Simulation summary

Crystal; Functional; Areal energy density of the interface [J/m^2]
Ag on top of ZnS(001); r²SCAN; 1.04
AuCu on top of ZnO(10-10); r²SCAN; 1.17
Bi on top of H-terminated diamond(110); r²SCAN; -0.48
Ti4P3 on top of GaAs(110); r²SCAN; 1.03
V on top of AlGaAs2(001); r²SCAN; 0.44
Ho on top of GaAs(110); r²SCAN; -3.63
Sc2Pt on top of InGaP2(110); r²SCAN; -0.55
Mo2N on top of Si(100); r²SCAN; 1.20
Sb on Si(001); r²SCAN; 0.512
Er3Si5 on top of ZnTe(001); r²SCAN; 0.188
YSi on top of Si(110), with As segregation; r²SCAN; 0.674
Ta on top of ZnO(000-1); r²SCAN; -2.69